Computed values

[r²SCAN+rVV10] AgBaLaSeTe2 (space group Cmcm, orthorhombic): heat capacity at 50 K and constant volume = 82.8 J/(mol K), heat capacity at 100 K and constant volume = 125.4 J/(mol K), heat capacity at 200 K and constant volume = 142.8 J/(mol K), heat capacity at 298 K and constant volume = 146.4 J/(mol K), heat capacity at 600 K and constant volume = 148.8 J/(mol K), heat capacity at 1000 K and constant volume = 149.4 J/(mol K)
[r²SCAN] PrPS4 (space group I41/acd): heat capacity at 50 K and constant volume = 35.4 J/(mol K), heat capacity at 100 K and constant volume = 74.4 J/(mol K), heat capacity at 200 K and constant volume = 112.2 J/(mol K), heat capacity at 298 K and constant volume = 129.0 J/(mol K), heat capacity at 600 K and constant volume = 143.4 J/(mol K), heat capacity at 1000 K and constant volume = 147.6 J/(mol K)
[r²SCAN] AlAu (space group Pnma, orthorhombic): heat capacity at 50 K and constant volume = 18.6 J/(mol K), heat capacity at 100 K and constant volume = 31.8 J/(mol K), heat capacity at 200 K and constant volume = 43.4 J/(mol K), heat capacity at 298 K and constant volume = 46.6 J/(mol K), heat capacity at 600 K and constant volume = 49.0 J/(mol K), heat capacity at 1000 K and constant volume = 49.6 J/(mol K)
[r²SCAN] BaLu2O4 (space group Pnma, orthorhombic): heat capacity at 50 K and constant volume = 32.9 J/(mol K), heat capacity at 100 K and constant volume = 74.2 J/(mol K), heat capacity at 200 K and constant volume = 125.3 J/(mol K), heat capacity at 298 K and constant volume = 147.7 J/(mol K), heat capacity at 600 K and constant volume = 167.3 J/(mol K), heat capacity at 1000 K and constant volume = 171.5 J/(mol K)